r2SCAN predicts that BaFe2SbAs in I4mm (remark: doubtful: the cells may be in different spin or electronic states, so their differences needn't come from the stated change) has a conventional cell volume of 214.2 Å³, a number of atoms in the cell of 10 and a volume per atom of 21.42 Å³.

rev-vdW-DF2 predicts that HfSiTe in P4/nmm has a unit cell volume of 131.6 Å³ and a number of atoms in the cell of 6.

r2SCAN gives tetragonal Ru3ZnSi2 in #123 a conventional cell volume (Z = 1) of 76.14 Å³.

PBE predicts that TbCr6Si6 in P6/mmm has a volume of the unit cell (13 atoms) of 174.8 Å³ and a volume per atom of 13.45 Å³.

r2SCAN predicts that Sc5RhAu4 in P4/mmm has a conventional cell volume of 188.7 Å³, a number of formula units Z of 1 and a volume per atom of 18.87 Å³.

PET-OMat-S (machine-learned potential) gives rhombohedral Al2PSb in #160 a unit cell volume (hexagonal axes) of 303.3 Å³, a number of atoms in the cell of 12 and a volume per atom of 25.27 Å³.

r2SCAN+rVV10 predicts that cubic CsBiCl6 in #225 has a unit-cell volume of 1630 Å³ and a number of atoms in the cell of 32.

r2SCAN predicts that tetragonal CrMn4B3 in #140 has a conventional cell volume (Z = 4) of 297.6 Å³ and a volume per atom of 9.300 Å³.